Formula; Space group; Case; Method; Remark; Result
Al5As3S3; Pmm2; -; r²SCAN; -; "bulk over shear modulus 1.74; longitudinal sound speed 5.53 km/s; transverse sound speed 3.16 km/s; mean sound speed 3.51 km/s; Debye temperature 368 K; minimum lattice thermal conductivity 0.82 W/(m K)"
Cr2La2O3S2; I4/mmm; -; r²SCAN; not the ground state; volume 17 Å³ per atom
InP; -; B migration by the interstitial mechanism, zinc-blende, charge +1; RPA+ on HSE06's orbitals; -; migration barrier (in all three dimensions) 0.93 eV
amorphous Al50B45Zr5 oxide; -; -; r2SCAN+rVV10; a learned potential made the glass; "harmonic heat capacity (500 K) 1.03 J/(g K); harmonic heat capacity (600 K) 1.10 J/(g K)"
Ca2NiAuIn4; Amm2; -; PBEsol; -; formation energy -0.5 eV per atom
CuIr3La4; Pmm2; -; PET-OMat-S (machine-learned potential); without LO-TO splitting; highest zone-center phonon 161 cm⁻¹
barium peroxide; C2/m; fixed SrO2 cell; DD-RSH-CAM; -; calculated band gap 5.3 eV
Ca3Mg4Zn4; Immm; -; r²SCAN; -; "absorption of a small sphere in water (400 to 700 nm) 21 μm²/μm³; absorption of a small sphere in water (700 to 1350 nm) 4.2 μm²/μm³"
CaO6SrTi2; Pmc21; -; r²SCAN; -; "elastic constant (C11) 310 GPa; elastic constant (C12) 120 GPa; elastic constant (C13) 101 GPa; elastic constant (C22) 290 GPa; elastic constant (C23) 65.8 GPa; elastic constant (C33) 257 GPa"
O24Os4Sr11; C2/c; -; r²SCAN; -; formation energy -2.4 eV per atom
Y2Sc2O; P4/mmm; -; r²SCAN; -; "resistivity at 300 K (a) 67 μΩ cm; resistivity at 300 K (c) 48 μΩ cm"
Nb3B2(100) (P4/mbm)/BaNiF6(11-20) (R-3m) junction; -; -; r2SCAN+rVV10; this method failed a lab check: work of separation; work of separation 4.45 J/m²